First-principles data

## Hf4C2TeSe (space group P-6m2, No. 187)
r2SCAN meta-GGA results
shear modulus: 112 GPa
E: 272 GPa
Poisson ratio: 0.21
crystal density: 11.7 g/cm3
bulk modulus −V(∂P/∂V): 159 GPa
elastic anisotropy (universal index): 0.03

## CeAsO3 (space group P21/c, No. 14)
r²SCAN+U results
shear modulus: 40.2 GPa
E: 106 GPa
Poisson ratio: 0.31
crystal density: 6.08 g/cm3
bulk modulus −V(∂P/∂V): 92.2 GPa
elastic anisotropy (universal index): 0.79